Computed values

crystal  space group  theory  result
TiCu₂Ir  Fm3̄m  r2SCAN-L  unit cell volume (16 atoms) 215.0 Å³; volume per atom 13.44 Å³
HfVO₄  R3̄m  CHGNet 0.3.0 (machine-learned potential)  unit cell volume (hexagonal axes, 18 atoms) 181.1 Å³; volume per atom 10.06 Å³